Simulation summary

r²SCAN+rVV10 run on Rb2EuBr5 (Pnma) finished: volume of the unit cell (Z = 4) = 1061 Å³, volume per atom = 33.17 Å³
LDA run on HgIn2PbCl4 (C2/m) finished: unit cell volume = 422.7 Å³, number of formula units Z = 2
rSCAN run on CaZrIrAl (F-43m) finished: unit cell volume = 289.9 Å³, number of formula units Z = 4
r²SCAN run on W3Ta5 (P2/m) finished: volume of the conventional unit cell = 137.5 Å³, number of formula units Z = 1
PET-OMat-S (machine-learned potential) run on SrFe2TiO6 (R32) (remark: not the ground state) finished: volume of the unit cell (hexagonal axes, Z = 3) = 354.9 Å³
r²SCAN+rVV10 run on Ba2Sc2O5 (Ima2) finished: volume of the unit cell (Z = 4) = 581.0 Å³, volume per atom = 16.14 Å³
PBEsol run on rock-salt ZrS (Fm-3m) finished: volume of the unit cell = 137.5 Å³, number of atoms in the cell = 8, volume per atom = 17.18 Å³
PET-OMat-S (machine-learned potential) run on B3As2Sb (Imm2) finished: unit-cell volume = 184.4 Å³, number of atoms in the cell = 12